Computed values

| Crystal | Symmetry | Functional | Remark | Result | measured |
|---|---|---|---|---|---|
| copper chromium titanium selenide (Cu₃Cr₄Ti₂Se₁₂) | C2/c | r2SCAN meta-GGA | - | mean Bader charge on copper atoms 0.49 e; mean Bader charge on chromium atoms 1.25 e; mean Bader charge on titanium atoms 1.74 e; mean Bader charge on selenium atoms -0.83 e | - |
| calcium aluminum phosphide (Ca₃Al₂P₄) | C2/c | r2SCAN meta-GGA | - | computed minimum direct band gap 1.56 eV | - |
| Sr(OH)₂ | Pnma | HSEsol | - | E_f -1.96 eV/atom | formation enthalpy -959 kJ/mol (298 K) |
| Ag₄Zn₂Si₂Se₃S₅ | P1 | DFT (PBEsol) | - | low-frequency dielectric constant 10.0 | - |
| CTAS (Ca₃Al₃TaSi₂O₁₄) | - | r2SCAN meta-GGA | - | ρ_calc 4.02 g/cm³; energy relative to the most stable decomposition products 13 meV/atom; cohesive energy 6.53 eV/atom | density 4.04 g/cm³ (langasite type, single crystal, 298 K) |
| La6BiSb3As2 | C2/m | r²SCAN+rVV10 | - | As quadrupolar coupling constant CQ (absolute value) 4.24 MHz; highest-frequency As NQR line 2.40 MHz | - |
| lizardite-1T (Mg₃Si₂O₅(OH)₄) | - | r²SCAN and r²SCAN+rVV10 | signs depend on the cell's orientation | purely electronic Pockels coefficient r33 0.65 pm/V; purely electronic Pockels coefficient r13 0.03 pm/V; purely electronic Pockels coefficient r11 0.13 pm/V; purely electronic Pockels coefficient r51 0.03 pm/V | - |
| Cu13Ge3MoS16 | P-43n | r2SCAN meta-GGA | - | CIELAB lightness L* 65; a* value -4; CIELAB b* (+ yellow, − blue) 11; chroma C* 12 | - |